Nb$_3$Ru in Pm-3n, +1% uniaxial strain along [111] | optB88-vdW | mean density of states in a window of roughly ±0.2 eV centred on E$_F$ 0.760 states/eV per atom
TaMo$_2$C in P6$_3$/mmc | optB88-vdW | mean density of states in a window of roughly ±0.2 eV centred on E$_F$ 0.769 states/eV per atom
NdNi4Cu in Cmmm | vdW-DF2 (remark: doubtful) | mean density of states in a window of roughly ±0.2 eV centred on E$_F$ 0.919 states/eV per atom | spin polarisation near the Fermi level 18.82 %
ZrNbZn$_6$ in P4/mmm | DFT (r2SCAN) | mean density of states in a window of roughly ±0.2 eV centred on E$_F$ 0.481 states/eV per atom